Simulation summary

Crystal	Symmetry	experiment	Method	Result
MgCuP	Pnma	-	r2SCAN	average linear thermal expansion coefficient at 100 K 10.9 10⁻⁶/K; average linear thermal expansion coefficient at 200 K 16.1 10⁻⁶/K; average linear thermal expansion coefficient at 300 K 17.7 10⁻⁶/K; average linear thermal expansion coefficient at 400 K 18.3 10⁻⁶/K; average linear thermal expansion coefficient at 500 K 18.6 10⁻⁶/K; average linear thermal expansion coefficient at 700 K 18.9 10⁻⁶/K
B20-type manganese monogermanide	-	-	r2SCAN	average linear thermal expansion coefficient at 100 K 18.4 10⁻⁶/K; average linear thermal expansion coefficient at 200 K 25.0 10⁻⁶/K; average linear thermal expansion coefficient at 300 K 27.0 10⁻⁶/K; average linear thermal expansion coefficient at 400 K 27.0 10⁻⁶/K; average linear thermal expansion coefficient at 500 K 28.0 10⁻⁶/K; average linear thermal expansion coefficient at 700 K 28.0 10⁻⁶/K
Nb₂O₂F₃	C2/c	-	r2SCAN	average linear thermal expansion coefficient at 1000 K 4.7 10⁻⁶/K; average linear thermal expansion coefficient at 1300 K 4.8 10⁻⁶/K
Cd2ZnSe3	Imm2	-	r2SCAN+rVV10	average linear thermal expansion coefficient at 100 K 1.7 10⁻⁶/K; average linear thermal expansion coefficient at 200 K 4.3 10⁻⁶/K; average linear thermal expansion coefficient at 300 K 4.9 10⁻⁶/K; average linear thermal expansion coefficient at 400 K 5.2 10⁻⁶/K; average linear thermal expansion coefficient at 500 K 5.3 10⁻⁶/K; average linear thermal expansion coefficient at 700 K 5.4 10⁻⁶/K
BiSiSe₃	R3̄	-	r2SCAN+rVV10	average linear thermal expansion coefficient at 100 K 10.2 10⁻⁶/K; average linear thermal expansion coefficient at 200 K 11.7 10⁻⁶/K; average linear thermal expansion coefficient at 300 K 12.2 10⁻⁶/K; average linear thermal expansion coefficient at 400 K 12.3 10⁻⁶/K; average linear thermal expansion coefficient at 500 K 12.4 10⁻⁶/K; average linear thermal expansion coefficient at 700 K 12.5 10⁻⁶/K
In₇AlAs₈	F4̄3m	-	r2SCAN+rVV10	average linear thermal expansion coefficient at 1000 K 5.6 10⁻⁶/K; average linear thermal expansion coefficient at 1300 K 5.6 10⁻⁶/K
dysprosium oxide (Dy₂O₃)	Ia3̄	linear thermal expansion coefficient 7.74 10⁻⁶/K	r2SCAN	average linear thermal expansion coefficient at 100 K 2.3 10⁻⁶/K; average linear thermal expansion coefficient at 200 K 5.0 10⁻⁶/K; average linear thermal expansion coefficient at 300 K 6.3 10⁻⁶/K; average linear thermal expansion coefficient at 400 K 7.0 10⁻⁶/K; average linear thermal expansion coefficient at 500 K 7.3 10⁻⁶/K; average linear thermal expansion coefficient at 700 K 7.6 10⁻⁶/K
rhombohedral graphite (C)	R-3m	C (diamond, Fd-3m): linear thermal expansion coefficient 1 10⁻⁶/K (300 K, type IIa)	r2SCAN+rVV10	average linear thermal expansion coefficient at 100 K 4.6 10⁻⁶/K; average linear thermal expansion coefficient at 200 K 6.6 10⁻⁶/K; average linear thermal expansion coefficient at 300 K 7.4 10⁻⁶/K; average linear thermal expansion coefficient at 400 K 8.0 10⁻⁶/K; average linear thermal expansion coefficient at 500 K 8.4 10⁻⁶/K; average linear thermal expansion coefficient at 700 K 9.0 10⁻⁶/K
Fe₅B₃	I4/mcm	-	r2SCAN	average linear thermal expansion coefficient at 100 K 2.6 10⁻⁶/K; average linear thermal expansion coefficient at 200 K 6.0 10⁻⁶/K; average linear thermal expansion coefficient at 300 K 7.6 10⁻⁶/K; average linear thermal expansion coefficient at 400 K 8.3 10⁻⁶/K; average linear thermal expansion coefficient at 500 K 8.7 10⁻⁶/K; average linear thermal expansion coefficient at 700 K 9.1 10⁻⁶/K
half-Heusler TiFeSb	-	-	r2SCAN	average linear thermal expansion coefficient at 1000 K 10.8 10⁻⁶/K; average linear thermal expansion coefficient at 1300 K 10.8 10⁻⁶/K